DFT results

formula  space group  functional  remark  result
RbCd2  Fd-3m  r2SCAN  -  net magnetic moment 0.00 μB/formula unit
Rb2CrCl4  I4/mmm  r2SCAN+rVV10  -  magnetic moment per formula unit 0.00 μB
TaFe2Pt  I-4m2  optB88-vdW  -  net magnetic moment 3.57 μB per formula unit
Mn5CoNi4  P4/m  EV93  another spin order may be lower  total spin moment 22.84 μB/formula unit
MnFeSb  P4/nmm  r2SCAN  -  magnetic moment per formula unit 0.00 μB
Li2TiO2  P3m1  r2SCAN  the magnetic order is undecided  net moment per formula unit 0.00 μB
LiMnCl3  P1  r2SCAN  -  net moment 0.00 μB/formula unit
LiGd2Si3  P6/mmm  PBE+U  another spin order may be lower  total spin moment per formula unit 14.63 μB
hafnon (HfSiO4)  -  r2SCAN+rVV10  -  net magnetic moment 0.00 μB per formula unit
MnZnCu2Te4  P-42m  PBEsol  not the ground state  net magnetic moment 0.00 μB/formula unit
MgPdH  P2_13  r2SCAN  -  total magnetic moment per formula unit 0.00 μB
FeNbO4  I4_1md  r2SCAN+rVV10  -  magnetic moment 0.00 μB per formula unit
LiAlH4  Cc  r2SCAN  -  net moment 0.00 μB/formula unit
Ba2Mn2Bi2O  P6_3/mmc  r2SCAN+rVV10  -  total spin moment per formula unit 0.00 μB
Fe4CoNi3Pt4  Imm2  r2SCAN  another spin order may be lower  total magnetic moment 18.18 μB per formula unit
Fe6CoNi2Si3  Imm2  PBEsol  another spin order may be lower  total magnetic moment 14.25 μB/formula unit